{"compound": "beta-PbO", "system": "N replacing O", "method": "r2SCAN+rVV10 with HSE06 band edges", "ZPL position for electron capture by a center of charge 0 [eV]": 1.82, "reorganisation energy λ for electron capture by a centre of charge 0 [eV]": 0.43, "average phonon energy for electron capture in charge state 0 [meV]": 35, "emission peak energy for radiative electron capture in charge state 0 [eV]": 1.40}
{"compound": "SrCa₇Mn₇TiO₂₂", "space_group": "Cm", "method": "r2SCAN+U", "electric field gradient (EFG) V_zz at strontium nuclei [×10²¹ V/m²]": 8.90, "quadrupole asymmetry parameter for strontium": 0.45, "Sr NQCC (absolute value) [MHz]": 65.6, "position of the highest-frequency peak in the strontium NQR spectrum [MHz]": 10.8, "electric field gradient (EFG) V_zz at titanium nuclei [×10²¹ V/m²]": 6.44, "quadrupole asymmetry parameter for titanium": 0.08}
{"compound": "TaW₇", "space_group": "Im3̄m", "system": "dilute Si solute", "method": "DFT-r2SCAN", "remark": "it replaces W", "ΔH_sol at saturation [eV]": 1.60, "volume change [Å³ per solute atom]": -2.9}
{"compound": "Ca3Ir2Sn4", "space_group": "C2/m", "method": "DFT-r2SCAN", "Ir 5d electron count per atom (filled states)": 8.4, "centre of gravity of the occupied Ir 5d states with respect to the Fermi energy [eV]": -2.26, "Sn 5s electron count per atom (filled states)": 1.6, "centre of gravity of the occupied Sn 5s states with respect to the Fermi energy [eV]": -7.54, "Sn 5p electron count per atom (filled states)": 3.1, "centre of gravity of the occupied Sn 5p states with respect to the Fermi energy [eV]": -2.69}
{"compound": "YZnPO", "space_group": "R-3m", "system": "Li on Zn's site", "method": "r2SCAN with HSE06 band edges", "acceptor ionization energy (0/−1) [eV]": 0.02, "trap depth E_c − E_t (0/−1) [eV]": 2.02}
{"compound": "Ni₃TeO₆", "space_group": "R3", "method": "r2SCAN+U", "per-axis rms displacement of Ni atoms from equilibrium at 298 K [Å]": 0.064, "per-axis rms displacement of Te atoms from equilibrium at 298 K [Å]": 0.051, "per-axis rms displacement of O atoms from equilibrium at 298 K [Å]": 0.069}
{"compound": "InGa₅Al₂As₈", "space_group": "R3m", "method": "DFT-r2SCAN", "average electron effective mass [m0]": 0.06}
{"compound": "(La₀.₁₀₄Lu₀.₈₉₆)₂O₃", "space_group": "Ia3̄", "system": "random alloy", "method": "DFT-r2SCAN", "formation enthalpy [eV per atom]": -3.82}
{"compound": "ScHfCu₂Sn₂", "space_group": "P3m1", "method": "DFT-r2SCAN", "abs. cross section per particle volume (small sphere in water, 400–700 nm) [μm²/μm³]": 12, "abs. cross section per particle volume (small sphere in water, 700–1350 nm) [μm²/μm³]": 3.7}
{"compound": "a-Mg₀.₈Ta₀.₂O₁.₃ on a SiGe₃ substrate", "method": "DFT-r2SCAN", "remark": "a learned potential made the glass; this method failed its lab check", "ρ (insulator) [g/cc]": 4.536, "optical dielectric constant of the insulator": 3.135}
{"compound": "TiVRh₆", "space_group": "P4/mmm", "method": "DFT-r2SCAN", "PDOS(E_F) of titanium 3d orbitals per eV per atom of Ti": 0.31, "PDOS(E_F) of vanadium 3d orbitals per eV per atom of V": 0.59, "PDOS(E_F) of rhodium 4d orbitals per eV per atom of Rh": 0.52}
{"compound": "zinc-blende GaN", "space_group": "F4̄3m", "method": "G0W0@r2SCAN (with r2SCAN's spin-orbit coupling added)", "theoretical lowest direct G₀W₀ quasiparticle gap including SOC [eV]": 3.32, "theoretical G₀W₀+SOC gap difference E_g(direct) − E_g(fundamental) [eV]": 0.00}
{"compound": "CoNbO₄ (100)", "space_group": "C2/m", "system": "O termination above Nb, from the bulk band edges", "method": "DFT-HSE06", "conduction band minimum below the vacuum level [eV]": 7.31}
{"compound": "NaSrMnBr₅", "space_group": "C2/c", "method": "r2SCAN+U+rVV10", "electron effective mass for density of states calculations [m0]": 0.41, "CB effective density of states at 300 K [per cm³]": 6.5e+18, "energy offset of the next same-spin conduction band [eV]": 0.24, "hole effective mass m_p* [m0]": 4.4, "hole density-of-states effective mass [m0]": 3.7, "N_V (300 K) [per cm³]": 1.8e+20}
{"compound": "Rh₅AgGa₄", "space_group": "P4/mmm", "method": "DFT-r2SCAN", "ρλ along the worst axis [×10⁻¹⁶ Ω m²]": 31.0}
{"compound": "SnPtO₄", "space_group": "Cmmm", "method": "SevenNet-l3i5 (machine-learned potential)", "formation enthalpy [eV per atom]": -1.02}